First-principles data

In7GaP8 (space group F-43m), electrons by r2SCAN + SOC -> thermoelectric power (TEP) at 600 K with doping of 1e+18 per cubic centimetre -289 μV K⁻¹, thermoelectric power (TEP) at 600 K with doping of 1e+19 per cubic centimetre -123 μV K⁻¹, thermoelectric power (TEP) at 600 K with doping of 1e+20 per cubic centimetre -47 μV K⁻¹
kieserite (MgSO4·H2O), O self-interstitial by r2SCAN with HSE06 band edges -> zero-phonon line (ZPL) for electron capture at q = 0 3.98 eV, E_rel (e⁻ capture at q = 0) 4.52 eV
RbMgAuSe2 (space group Cmme) by r2SCAN+rVV10 shifted to the HSE06 gap -> refractive index for 589 nm light polarised parallel to the a-axis 2.39, n (E ∥ b, λ = 589 nm) 2.38, refractive index n_c at 589 nm 2.44
FeNiZn2 (space group P4/mmm) by DFT-r2SCAN -> plasma frequency ω_p 5.78 eV, rms Fermi velocity ⟨v_F²⟩^(1/2) 6.19 ×10⁵ m/s, ρ_0 × λ 10.7 ×10⁻¹⁶ Ω m², ω_p,min 5.39 eV, maximum plasma frequency 6.49 eV, ρλ along the most favorable axis 9.81 ×10⁻¹⁶ Ω m²
Cs2AgSrF6 (space group I4/mmm) by DFT-r2SCAN -> convex hull distance ΔE_hull 57 meV atom⁻¹, energy of cohesion 3.97 eV atom⁻¹, volumetric mass density 4.89 g cm⁻³
hafnium tin carbide MAX phase by revPBE -> ΔE_f -0.72 eV atom⁻¹
Ga5P3Se3 (space group Pmm2), O-for-P substitution, 1c site (0.5, 0, 0.75), most favorable growth conditions for this defect by r2SCAN with HSE06 band edges -> E_form at the VBM (q = -1) 3.52 eV
Cs2PuS3 (space group P2_1/m) by r2SCAN+rVV10 shifted to the HSE06 gap -> theoretical blueshift of the absorption onset from the bandgap 0.03 eV, α at 589 nm (direct transitions only) 7.2 per μm, ideal solar cell efficiency η (thickness L = 0.5 μm, direct absorption) 29.3 %
MnAu2Ag (space group I-4m2), (100) surface, 6.0 Å film by HSEsol -> magnetic moment per atom 1.19 μ_B/atom
Ta2PtSe7 (space group C2/m) by vdW-DF3-opt2 -> weighted surface energy γ̄ (Wulff shape) 0.38 J/m^2, dominant facet family's share of the equilibrium crystal shape (ECS) area 58 %, flatness of the Wulff polyhedron 2.57, equilibrium crystal shape (ECS) elongation 1.4, Wulff crystal sphericity 0.74, nanoparticle formation energy (size 5 nm) -0.546 eV atom⁻¹
SrAl2SiO3N2 (space group P212121) by DFT-r2SCAN -> maximum TSM electromechanical coupling k² 1.0 %, largest effective e_31 of a substrate-clamped film 0.26 C/m2, maximum piezoelectric energy-harvesting figure of merit (FOM) 0.8 GPa
Sc3NiC4 (space group Immm), (001) surface, ending in Sc over 2 C by DFT-r2SCAN -> outward relaxation of surface Sc atoms relative to the slab center -0.08 Å
RbO3Cl (space group P2_1/m) by DFT-PBEsol -> Debye temperature Θ_D from the average sound velocity 195.2 K
ordered Sr0.5Ca0.5TiN2 (space group P4mm) by DFT-r2SCAN -> α_h 1.27, polaron binding energy for holes 80 meV, m* (hole polaron) 0.76 m0, average energy of the polar longitudinal-optic modes 62 meV
indium tantalate (space group C2/m) by DFT-r2SCAN -> modulus of rigidity (G) 48.9 GPa, elastic modulus 134 GPa, Poisson ratio (ν) 0.37, volumetric mass density 6.99 g cm⁻³, hydrostatic bulk modulus 176 GPa, universal elastic anisotropy (A_U) 1.4; vs experiment: InTaO4 (wolframite, P2/c): bulk modulus 179 GPa
C6H12Cl4N2O2Sn (space group P-1) by r2SCAN+rVV10 -> second-order elastic constant C24 0.7 GPa, second-order elastic constant C25 0.5 GPa, second-order elastic constant C26 -1.3 GPa, second-order elastic constant C34 -0.3 GPa, second-order elastic constant C35 -1.8 GPa, second-order elastic constant C36 -2.9 GPa
MgZr2B4C (space group R-3m) by DFT-r2SCAN -> average volume per atom 10.9 Å³/atom
VMoO2 (space group R-3m), neutral missing O atom by DFT-r2SCAN -> vacancy-induced change in total magnetic moment 0.10 μ_B
Ba3SnTeS4 (space group Cmcm), Nd-for-Ba substitution, 4c site (0, 0.05, 0.25) by DFT-HSE06 (remark: 4f levels left out) -> (+1/−1) charge transition level above the VBM 1.63 eV, (+1/−1) charge transition level below the CBM 1.13 eV
Sr3AlN3 (space group C2/m), (021) surface plane by r2SCAN+rVV10 (remark: perhaps lowered by a distortion) -> surface energy σ 1.15 J/m^2
AgCuHgSiSe4 (space group I-4), (001) surface plane, Ag (out of AgCu) termination above 2 Se, from the bulk band edges by DFT-r2SCAN -> CBM depth below vacuum 4.67 eV
Gd2GaSbO7 (space group Imma), 121Sb Mössbauer resonance by DFT-r2SCAN -> Sb Mössbauer isomer shift with respect to InSb 7.94 mm/s, nuclear quadrupole coupling constant of antimony -5.83 mm/s, electric field gradient (EFG) V_zz at antimony nuclei 13.3 ×10²¹ V/m², η_Q(Sb) 0.28
Ca5Ni2As (space group I4/mcm) by DFT-r2SCAN -> shortest Ni–Ni distance 2.25 Å, shortest Ca–Ni bond length 2.97 Å, shortest Ca–As bond length 3.18 Å
CrPd4 (space group I4/m), (001) surface plane, 7.7 Å thick film by PBEsol+DMFT (remark: not the ground state) -> maximum dynamically screened moment of a d shell in the paramagnetic state 4.554 μ_B, maximum instantaneous local moment of a d shell 4.610 μ_B
Na2AgSb (space group Cmcm) by DFT-r2SCAN -> lattice thermal conductivity along the most conductive direction at 300 K (BTE, r2SCAN) 1.64 W/m·K
Y6IrI10 (space group P-1) by r2SCAN+rVV10 -> modulus of rigidity (G) 14.3 GPa, elastic modulus 35.1 GPa, Poisson ratio (ν) 0.23, volumetric mass density 5.29 g cm⁻³, hydrostatic bulk modulus 21.1 GPa, universal elastic anisotropy (A_U) 0.40
YPt7 (space group Fm-3m) by DFT-r2SCAN (remark: metallic, and in good metals electrons carry most of the heat) -> ratio of bulk to shear moduli (K/G) 3.72, longitudinal elastic wave velocity (v_l) 4.02 km/s, transverse wave speed c_T 1.79 km/s, Debye sound velocity v_D 2.02 km/s, T_D 238 K, minimum lattice thermal conductivity 0.66 W/m·K
RbKNbCl6 (space group P-31c) by r2SCAN+rVV10 -> VBM offset between the two spin channels 2.48 eV, onset of opposite-spin states above the bottom of the conduction band 0.44 eV
BaF2(110) on an AgGaTe2(110) substrate by r2SCAN+rVV10 -> work of separation per unit area 0.556 J/m^2, shortest nearest-neighbour distance across the interface 1.88 Å, interface dipole (ID) -1.62 eV
PbPdO2 (space group Imma) by r2SCAN + SOC (remark: The undoped crystal's own electrons and holes change the coefficient by 10 μV/K or more up to 10¹⁹ per cm³ at 300 K, up to 10²⁰ at 600 K and up to 10²⁰ at 900 K, and the second set's often at heavier doping and lower temperature too. Those values hang on the overlap, and on giving electrons and holes the same relaxation time. r2SCAN can close a real gap. HSE06 gives these bands a gap of 0.94 eV) -> intrinsic Seebeck coefficient at 300 K 34 μV K⁻¹, intrinsic Seebeck coefficient at 600 K 20 μV K⁻¹, intrinsic Seebeck coefficient at 900 K 10 μV K⁻¹
CaPdAgAu (space group I-4m2) by DFT-r2SCAN -> Re(ε) at 633 nm -6.3, ε_2 at 633 nm 11
W3NiB3 (space group Cmcm), (130) surface plane, 2 B termination above W2B by DFT-r2SCAN -> outward relaxation of surface B atoms relative to the slab center -0.02 Å